Calculated properties

Calculations on (Br5)(AsF6) [C2/c] with r²SCAN+rVV10 yield an As–F nearest-neighbor distance of 1.73 Å and a nearest-neighbour Br–Br distance of 2.29 Å.
With r²SCAN + spin-orbit coupling, we obtain for orthorhombic cesium thallium oxide (Cs3TlO2) [Pmmn] a VB spin splitting of 0.00 meV, an α (VB spin splitting) of 0.00 eV Å, a SOC-induced conduction-band spin splitting of 0.00 meV and a conduction-band spin-splitting constant α of 0.00 eV Å.
With r²SCAN+rVV10, we obtain for monoclinic cesium sodium thorium telluride (CsNaThTe3) [P2_1/m] an E_above_hull of 56 meV atom⁻¹, an atomization energy per atom of 3.98 eV atom⁻¹, a crystal density of 5.21 g/cc and a SOC-corrected formation energy of -1.350 eV atom⁻¹.
With r²SCAN, we obtain for Tl2TiF6 [P-3m1] an electron effective mass m* of 18.00 m₀.